Computed values

Formula, Symmetry, Method, Result
CrRu3Ga2, P4/mmm, r²SCAN, μ_0M_s 0.21 T; spin polarization P at the Fermi energy 39 %
C28H40Cl4N2Nb, P1, r²SCAN+rVV10, μ_0M_s 0.016 T
MgFe2NbO6, P1, r²SCAN+U, μ_0M_s 0.11 T
KPu2S3, P63/mmc, r²SCAN+rVV10, μ_0M_s 0.85 T; spin polarization P at the Fermi energy 100 %
Co3Zn, P4/mmm, r²SCAN, μ_0M_s 1.33 T; spin polarization P at the Fermi energy -51 %
Ni13Pt2, P-1, r²SCAN, μ_0M_s 0.70 T; spin polarization P at the Fermi energy -69 %
Ni2CoSi, P21/m, r²SCAN, μ_0M_s 0.47 T; spin polarization P at the Fermi energy -45 %
Ra2SrReO6, R-3, r²SCAN, μ_0M_s 0.072 T
CaV2(P2O7)2, P-1, r²SCAN+U, μ_0M_s 0.18 T
Ti2CoB2, Cmmm, r²SCAN, μ_0M_s 0.24 T; spin polarization P at the Fermi energy 52 %
La2ScAgO, P4/mmm, r²SCAN, μ_0M_s 0.077 T; spin polarization P at the Fermi energy 23 %
Na3Mn2ThSe6, C2/m, r²SCAN, μ_0M_s 0.36 T; spin polarization P at the Fermi energy 100 %